Calculated properties

Au6La5Sr (space group Cmmm)
functional: r2SCAN
interband ε2 (3 eV): 3.7
interband ε2 (5 eV): 8.4

Zn16MgY2 (space group R3m)
functional: r2SCAN
interband ε2 (0.5 eV): 101
interband ε2 (0.75 eV): 64
interband ε2 (1 eV): 40
interband ε2 (1.25 eV): 32
interband ε2 (1.5 eV): 33
interband ε2 (2 eV): 31

Co2Mg3P2 (space group Cmcm)
functional: r2SCAN
interband ε2 (3 eV): 9.2
interband ε2 (5 eV): 7.2

LaIrAs2 (space group Cmcm)
functional: r2SCAN
interband ε2 (0.5 eV): 51
interband ε2 (0.75 eV): 28
interband ε2 (1 eV): 18
interband ε2 (1.25 eV): 17
interband ε2 (1.5 eV): 16
interband ε2 (2 eV): 16

Cu3GeS4 (space group I-42m)
functional: r2SCAN
interband ε2 (3 eV): 2.5
interband ε2 (5 eV): 7.2

InZn2 (space group Fd-3m)
functional: r2SCAN
interband ε2 (0.5 eV): 172
interband ε2 (0.75 eV): 139
interband ε2 (1 eV): 47
interband ε2 (1.25 eV): 28
interband ε2 (1.5 eV): 17
interband ε2 (2 eV): 6.7

Co3Rh (space group P63/mmc)
functional: r2SCAN
interband ε2 (0.5 eV): 47
interband ε2 (0.75 eV): 31
interband ε2 (1 eV): 28
interband ε2 (1.25 eV): 39
interband ε2 (1.5 eV): 54
interband ε2 (2 eV): 40

Cu2ZnGa (space group Pmmn)
functional: r2SCAN
interband ε2 (3 eV): 17
interband ε2 (5 eV): 6.2

AlCu2Pd5 (space group Pbam)
functional: r2SCAN
interband ε2 (3 eV): 10
interband ε2 (5 eV): 5.3

Pd8ZnIn2 (space group C2/m)
functional: r2SCAN
interband ε2 (0.5 eV): 68
interband ε2 (0.75 eV): 41
interband ε2 (1 eV): 35
interband ε2 (1.25 eV): 27
interband ε2 (1.5 eV): 23
interband ε2 (2 eV): 17

Sn2Ni (space group Cmce)
functional: r2SCAN
interband ε2 (3 eV): 23
interband ε2 (5 eV): 7.5

Pd2Ba2Si (space group Fdd2)
functional: r2SCAN
interband ε2 (0.5 eV): 27
interband ε2 (0.75 eV): 27
interband ε2 (1 eV): 29
interband ε2 (1.25 eV): 31
interband ε2 (1.5 eV): 26
interband ε2 (2 eV): 16

Zn15Au2Hf2 (space group R-3m)
functional: r2SCAN
interband ε2 (0.5 eV): 91
interband ε2 (0.75 eV): 63
interband ε2 (1 eV): 38
interband ε2 (1.25 eV): 28
interband ε2 (1.5 eV): 24
interband ε2 (2 eV): 23

Zn2Pd2LaBa (space group P-3m1)
functional: r2SCAN
interband ε2 (3 eV): 8.0
interband ε2 (5 eV): 3.6

Ir5Sc2B2P (space group P4/mbm)
functional: r2SCAN
interband ε2 (0.5 eV): 31
interband ε2 (0.75 eV): 26
interband ε2 (1 eV): 24
interband ε2 (1.25 eV): 16
interband ε2 (1.5 eV): 16
interband ε2 (2 eV): 19

La3Y2Rh2 (space group C2/m)
functional: r2SCAN
interband ε2 (0.5 eV): 60
interband ε2 (0.75 eV): 53
interband ε2 (1 eV): 42
interband ε2 (1.25 eV): 32
interband ε2 (1.5 eV): 25
interband ε2 (2 eV): 16